First-principles data

r²SCAN+rVV10 predicts that RuRbCl6 (space group R-3m, no. 166) has a m*_DOS (electrons) of 13 m0, an effective density of states in the conduction band at 300 K of 1.2e+21 per cm³, an E(next same-spin CB) − E(lowest CB) of 0.04 eV, an effective hole mass of 1.8 m0, a m*_DOS,h of 1.9 m0 and an effective valence band density of states (300 K) of 6.5e+19 per cm³. r²SCAN+rVV10 gives CdIBr (space group P3m1, no. 156) a m*_DOS (electrons) of 0.27 m0, an effective density of states in the conduction band at 300 K of 3.5e+18 per cm³, an energy separation to the next conduction band of 2.43 eV, an effective hole mass of 1.3 m0, a m*_DOS,h of 3.7 m0 and an effective valence band density of states (300 K) of 1.8e+20 per cm³. r²SCAN predicts that Sn2Zn2KCs3 (space group Pm, no. 6) has a m*_DOS (electrons) of 1.8 m0, an effective density of states in the conduction band at 300 K of 6e+19 per cm³, an energy separation to the next conduction band of 0.45 eV, an effective hole mass of 1.9 m0, a m*_DOS,h of 2.8 m0 and an effective valence band density of states (300 K) of 1.1e+20 per cm³. r²SCAN predicts that HfRb2O3 (space group Cmcm, no. 63) has a m*_DOS (electrons) of 0.44 m0, an effective density of states in the conduction band at 300 K of 7.3e+18 per cm³, an energy separation to the next conduction band of 1.29 eV, an effective hole mass of 2.3 m0, a m*_DOS,h of 3.8 m0 and an effective valence band density of states (300 K) of 1.8e+20 per cm³. r²SCAN gives barium gadolinium tantalate (space group Fm-3m, no. 225) a m*_DOS (electrons) of 1.5 m0, an effective density of states in the conduction band at 300 K of 4.5e+19 per cm³, an E(next same-spin CB) − E(lowest CB) of 0.00 eV, a spin splitting between the conduction band edges of 0.23 eV, an effective hole mass of 1.1 m0 and a m*_DOS,h of 2.9 m0. r²SCAN+rVV10 predicts that NpBiLi2Te4 (space group P2/m, no. 10) has a m*_DOS (electrons) of 0.43 m0, an effective density of states in the conduction band at 300 K of 7e+18 per cm³, an E(next same-spin CB) − E(lowest CB) of 0.10 eV, an effective hole mass of 2.4 m0, a m*_DOS,h of 3.8 m0 and an effective valence band density of states (300 K) of 1.8e+20 per cm³. r²SCAN gives Mg3S2O10H2 (space group P4_32_12, no. 96) a m*_DOS (electrons) of 0.50 m0, an effective density of states in the conduction band at 300 K of 9e+18 per cm³, an energy separation to the next conduction band of 0.83 eV, an effective hole mass of 5.6 m0, a m*_DOS,h of 9.1 m0 and an effective valence band density of states (300 K) of 6.9e+20 per cm³. r²SCAN predicts that B4CO4 (space group I-4) has a m*_DOS (electrons) of 0.92 m0, an effective density of states in the conduction band at 300 K of 2.2e+19 per cm³, an energy separation to the next conduction band of 2.12 eV, an effective hole mass of 2.5 m0, a m*_DOS,h of 3.4 m0 and an effective valence band density of states (300 K) of 1.6e+20 per cm³. r²SCAN+U predicts that Ni(VO)2(PO4)2·4H2O (space group I4/m) has a m*_DOS (electrons) of 6.5 m0, an effective density of states in the conduction band at 300 K of 4.1e+20 per cm³, an E(next same-spin CB) − E(lowest CB) of 0.00 eV, a spin splitting between the conduction band edges of 0.74 eV, an effective hole mass of 9.1 m0 and a m*_DOS,h of 5.3 m0. r²SCAN predicts that MnCaNaH6 (space group F-43m, no. 216) has a m*_DOS (electrons) of 4.4 m0, an effective density of states in the conduction band at 300 K of 2.3e+20 per cm³, an E(next same-spin CB) − E(lowest CB) of 0.00 eV, an effective hole mass of 8.5 m0, a m*_DOS,h of 10 m0 and an effective valence band density of states (300 K) of 8e+20 per cm³. r²SCAN+U predicts that vanadium sesquioxide (space group Pbca, no. 61) has a m*_DOS (electrons) of 9.2 m0, an effective density of states in the conduction band at 300 K of 7e+20 per cm³, an E(next same-spin CB) − E(lowest CB) of 0.00 eV, an effective hole mass of 7.3 m0, a m*_DOS,h of 8.5 m0 and an effective valence band density of states (300 K) of 6.3e+20 per cm³. r²SCAN+U predicts that FeMnK2Cl6 (space group I4/m, no. 87) has a m*_DOS (electrons) of 0.79 m0, an effective density of states in the conduction band at 300 K of 1.8e+19 per cm³, an E(next same-spin CB) − E(lowest CB) of 0.45 eV, a spin splitting between the conduction band edges of 1.07 eV, an effective hole mass of 6.8 m0 and a m*_DOS,h of 6.1 m0.